Calculated properties

compound  space group  system  functional  result
orthorhombic LaFe2B6  Immm, #71  -  r2SCAN  volume per atom 9.4 Å³/atom
tetragonal Ba2CuWO6  I4/mmm, #139  -  r2SCAN  calculated maximum bandgap in the neighbourhood of the Fermi energy 0.930 eV; calculated energy of the lowest unoccupied state relative to the highest occupied state 0.644 eV
rhombohedral La2LuAlS6  R3, #146  -  optB88-vdW  directionally averaged hole effective mass (harmonic mean) 0.522 m_0
orthorhombic InBiO4  Cmmm, #65  +0.75% (001) biaxial strain  r2SCAN  frequency of the lowest Γ-point optical mode (negative values denote imaginary frequencies) 80.54 cm^-1